Within r²SCAN+U, CuMnSbO4 (P2/m) is found to have a unit-cell volume of 100.2 Å³ and a number of formula units Z of 1.
Within HSE06 hybrid DFT, TiZn intermetallic (#123) is found to have a volume of the unit cell (2 atoms) of 30.86 Å³.
TiVRu4Ni2 (Cmmm) was studied in DFT (PBEsol), where its volume of the unit cell (Z = 2) equals 202.7 Å³.
Within r2SCAN meta-GGA, SrMnTa2N4 (Cmcm) is found to have a volume of the conventional unit cell of 381.4 Å³ and a number of atoms in the cell of 32.
Within DFT (PBEsol), Pd<sub>4</sub>MnPt<sub>5</sub>Ni<sub>4</sub> intermetallic (#38) is found to have a volume of the conventional unit cell of 377.6 Å³ and a number of atoms in the cell of 28.
Within r2SCAN meta-GGA, the lithium bismuth telluride LiBiTe<sub>2</sub> (#99) is found to have a unit cell volume of 125.7 Å³, a number of formula units Z of 1 and a volume per atom of 31.43 Å³.
Mg2InN (P63/mmc) was studied in DFT-LDA, where its unit cell volume equals 132.6 Å³, its number of formula units Z equals 2 and its volume per atom equals 16.58 Å³.
TiCoIr intermetallic (#74) was studied in SevenNet-l3i5 (machine-learned potential), where its unit-cell volume (Z = 4) equals 168.9 Å³ and its volume per atom equals 14.07 Å³.
the molybdenum vanadium sulfide MoVS<sub>4</sub> (#51) was studied in DFT-LDA, where its cell volume equals 196.1 Å³ and its number of formula units Z equals 2.
Sc2Au4Cu2B (I4/mmm) was studied in HSE06 hybrid DFT, where its volume of the conventional unit cell (18 atoms) equals 291.6 Å³.
Within r2SCAN meta-GGA, Ta5V3Mo4Os4 (P-43m) is found to have a volume of the conventional unit cell of 247.0 Å³ and a number of formula units Z of 1.
Within vdW-DF2, phosphorus pentaselenide (#14) is found to have a unit-cell volume (28 atoms) of 862.7 Å³.